First-principles data

We ran DFT-PBE on TiO2 (titania) (space group Fd-3m) and found that its unit-cell volume (24 atoms) is 591.2 Å³.

We ran DFT (r2SCAN) on Ti3CrCo4Si4 (space group Pm) and found that its volume of the unit cell (Z = 1) is 151.4 Å³ and its volume per atom is 12.62 Å³.

We ran DFT (r2SCAN) on half-Heusler lithium zinc arsenide and found that its volume of the unit cell is 205.9 Å³ and its number of atoms in the cell is 12.

We ran DFT (r2SCAN) on In4 O12 Sn3 (space group P1) and found that its cell volume is 232.3 Å³ and its number of atoms in the cell is 19.

When Cl6 Ti1 V1 (space group R-3) is calculated with DFT-PBE, the volume of the conventional unit cell (hexagonal axes, Z = 3) is 542.2 Å³.

We ran DFT (LDA) on In1 Sn1 (space group P4/mmm) and found that its volume of the conventional unit cell (Z = 1) is 50.26 Å³ and its volume per atom is 25.13 Å³.

When Ga1 Sb1 Te1 Zn1 (space group R3m) is calculated with DFT-PBEsol, the unit cell volume (hexagonal axes, Z = 3) is 339.3 Å³.

When Bi (space group P63/mmc) is calculated with DFT (LDA), the unit cell volume is 60.71 Å³ and the number of atoms in the cell is 2.

When As2 Cs1 K1 Sn2 (space group P3m1) is calculated with rSCAN, the unit-cell volume (6 atoms) is 203.4 Å³.

When In3GaBr4 (space group Pmma) is calculated with r2SCAN+rVV10, the conventional cell volume is 492.6 Å³ and the number of formula units Z is 2.

When monoclinic tungsten dioxide is calculated with PBE0, the volume of the unit cell (12 atoms) is 132.1 Å³.

We ran DFT (LDA) on Hg1 Sc2 Se2 Te2 (space group R3m) and found that its cell volume (hexagonal axes) is 611.6 Å³ and its number of atoms in the cell is 21.

We ran BLYP on GaPO4 (gallium orthophosphate) (space group I-4) and found that its cell volume (Z = 2) is 185.8 Å³ and its volume per atom is 15.48 Å³.

We ran DFT (r2SCAN) on S1 Te1 Zn2 (space group R3m) and found that its conventional cell volume (hexagonal axes) is 574.3 Å³ and its number of formula units Z is 6.

We ran hybrid DFT (HSE06) on Cd3BeO4 (space group Pmn21) and found that its cell volume (Z = 2) is 210.7 Å³ and its volume per atom is 13.17 Å³.

When Na2ZrF6 (disodium hexafluorozirconate) (space group P-31m) is calculated with DFT (r2SCAN), the unit-cell volume is 124.3 Å³ and the number of atoms in the cell is 9.